Computed values

Compound & Symmetry & Case & Method & Remark & Result \\
\hline
InAlAs2 & R3m & As on In's site & r2SCAN+rVV10 with HSE06 band edges & - & emission linewidth at 300 K for electron capture by the +1 charge state 0.26 eV \\
clinopyroxene zinc metasilicate & - & Si antisite on the Zn site, Wyckoff 4e, x = 0, y = 0.77, z = 0.25 & r2SCAN with HSE06 band edges & further charges may be stable & luminescence band width at 300 K for capture of a hole by the defect with charge +1 1.02 eV \\
SnBa$_5$Te$_6$ & C2/m & Te vacancy, Wyckoff position 4i (0.26, 0, 0.74) & r2SCAN+rVV10 with HSE06 band edges & further charges may be stable & luminescence band width at 300 K for capture of a hole by the defect with charge +1 0.37 eV \\
Ga$_4$CdP$_4$S & R3m & P vacancy, site at 0 0 0.05, multiplicity 3, Wyckoff letter a & r2SCAN with HSE06 band edges & further charges may be stable & emission linewidth at 300 K for electron capture by the +1 charge state 0.34 eV \\
Sr2O(CN2) & R-3m & interstitial Sr & r2SCAN with HSE06 band edges & further charges may be stable & luminescence band width at 300 K for capture of a hole by the defect with charge +1 0.50 eV \\
Be$_2$PN$_3$ & Cmc2$_1$ & Mg incorporated on the Be sublattice & r2SCAN with HSE06 band edges & further charges may be stable & emission linewidth at 300 K for electron capture by the +1 charge state 0.66 eV \\
LiVO2(TeO3) & P212121 & O vacancy, site 4a at 0.18 0.68 0.08 & r2SCAN with HSE06 band edges & further charges may be stable & luminescence band width at 300 K for capture of a hole by the defect with charge +1 0.62 eV \\
calcium-ferrite-type Co$_2$CaO$_4$ & - & La incorporated on the Ca sublattice & r2SCAN with HSE06 band edges & further charges may be stable & luminescence band width at 300 K for capture of a hole by the defect with charge 0 0.35 eV \\
ordered Mg$_{0.5}$Zn$_{0.5}$S & P-4m2 & Zn vacancy & r2SCAN with HSE06 band edges & further charges may be stable & emission linewidth at 300 K for electron capture by the -1 charge state 0.42 eV \\
AlGaO$_3$ & Pna2$_1$ & Mg incorporated on the Ga sublattice, site at 0.18 0.84 0.19, multiplicity 4, Wyckoff letter a & r2SCAN with HSE06 band edges & further charges may be stable & emission linewidth at 300 K for electron capture by the 0 charge state 0.77 eV \\
thortveitite (scandium pyrosilicate) & C2/m & Al incorporated on the Si sublattice & r2SCAN with HSE06 band edges & - & emission linewidth at 300 K for electron capture by the 0 charge state 0.70 eV \\
ZnMg$_2$SeS$_2$ & Cmc2$_1$ & Se vacancy & r2SCAN with HSE06 band edges & - & emission linewidth at 300 K for electron capture by the +1 charge state 0.59 eV \\